Simulation summary

formula	space group	method	frequency ω of the strongest infrared-active mode [cm^-1]	intensity of the strongest infrared line [km/mol]	total IR intensity [km/mol]	highest polar longitudinal optical phonon frequency [cm^-1]
Cu2MgF8	P21/c	r²SCAN	648	643	2274	716
BiMoO4	Pnc2	r2SCAN+U and HSE06	550	1833	10043	795